Calculated properties

formula & space group & functional & remark & result \\
\hline
CaCu5-type GdCo5 & - & MACE-MPA-0 (machine-learned potential) & - & conventional cell volume (6 atoms) 83.44 Å³ \\
Ag4 Al1 Au2 Cu2 & Cm & PBEsol & - & cell volume 276.9 Å³; number of formula units Z 2 \\
ordered Si0.5Ge0.3Sn0.2 & Cm & GFN1-xTB (tight binding) & - & cell volume (20 atoms) 484.1 Å³ \\
tolbachite (copper(II) chloride) & C2/m & PBE+D3(BJ) & doubtful: a missing or small moment may come from starting with too little spin, or none & volume of the unit cell 125.7 Å³; number of formula units Z 2 \\
Fe3 Hf1 & P6_3/mmc & r²SCAN & - & volume of the conventional unit cell 335.5 Å³; number of atoms in the cell 24 \\
F6 In1 Ru1 & R-3m & r²SCAN & not the ground state & unit cell volume (hexagonal axes, Z = 3) 365.9 Å³; volume per atom 15.24 Å³ \\
Be1 Mg1 N4 Si2 & I-4 & PBE & - & volume of the conventional unit cell (16 atoms) 154.4 Å³; volume per atom 9.650 Å³ \\
Ca5 Ga1 & P4/mmm & MACE-MPA-0 (machine-learned potential) & - & unit cell volume 216.5 Å³; number of formula units Z 1 \\
niobium & Im-3m & PBE & - & cell volume 36.03 Å³; number of atoms in the cell 2 \\
Pd1 Ru1 Sb1 & F-43m & HSE06 & - & unit-cell volume (12 atoms) 218.1 Å³ \\
Sn2Si2Ge & R3m & r²SCAN & - & unit cell volume (hexagonal axes, 30 atoms) 788.9 Å³; volume per atom 26.30 Å³ \\
B4 N1 P3 & P-43m & PBE+D3 & - & unit-cell volume 80.67 Å³; number of atoms in the cell 8; volume per atom 10.08 Å³ \\
Ba4 Ga1 & I4/m & r²SCAN & - & unit cell volume (Z = 2) 511.9 Å³ \\
CrMnGaC & P-6m2 & r²SCAN & - & volume of the conventional unit cell (Z = 2) 93.44 Å³ \\
Al4 Co1 Cu4 Ni1 & Cm & LDA & - & cell volume V 249.2 Å³; number of formula units Z 2 \\
Ca1 Hg2 Mg1 & Fm-3m & r²SCAN & - & unit cell volume (Z = 4) 373.8 Å³ \\
potassium fluoride & Fm-3m & HSE06+D3 & - & unit-cell volume (Z = 4) 146.1 Å³ \\
Ba1 Cl6 Pb2 & P3 & r2SCAN+rVV10 & - & unit cell volume (9 atoms) 237.6 Å³ \\
Ca1 Cs2 F2 H2 & I4/mmm & optB88-vdW & - & volume of the conventional unit cell 313.9 Å³; number of formula units Z 2 \\
Y2CH2 & I-4m2 & PET-OMat-S (machine-learned potential) & - & unit cell volume (Z = 2) 217.1 Å³ \\
CsCl-type SmCd & Pm-3m & PET-OMat-S (machine-learned potential) & - & cell volume V 55.56 Å³; number of atoms in the cell 2 \\
Fe3 Nb2 Ru1 & P6_3/mmc & r²SCAN & - & unit cell volume 169.6 Å³; number of formula units Z 2; volume per atom 14.13 Å³ \\
Cu2O(PO4) & C2/m & r²SCAN & - & unit cell volume (32 atoms) 369.0 Å³ \\
CdZn4O5 & I-4 & HSE06 & - & cell volume 253.8 Å³; number of formula units Z 2 \\
Au1 Ba1 Ga1 Sr1 & R3m & HSE06 & - & volume of the conventional unit cell (hexagonal axes) 466.0 Å³; number of formula units Z 3; volume per atom 38.84 Å³ \\
Ca2Co3O7 & C2/m & r²SCAN & - & conventional cell volume 230.6 Å³; number of atoms in the cell 24 \\
NaCl-type plutonium arsenide & - & HSE06 & - & cell volume V 206.0 Å³; number of formula units Z 4 \\
Li3 Mg1 Ni2 O6 & C2/m & r2SCAN+U & - & unit cell volume (24 atoms) 198.0 Å³ \\
thallium bromide & P6_3/mmc & r2SCAN+rVV10 & - & unit cell volume (Z = 4) 287.9 Å³ \\
Ba1 Si1 Zn2 & Cmcm & HSEsol & - & cell volume V (16 atoms) 357.9 Å³ \\
Ir3 Pb4 & R-3m & optPBE-vdW & - & unit-cell volume (hexagonal axes, 21 atoms) 496.6 Å³ \\
Ca2 Mn3 Nb2 O12 & R3 & r²SCAN & - & conventional cell volume (hexagonal axes, 57 atoms) 678.9 Å³ \\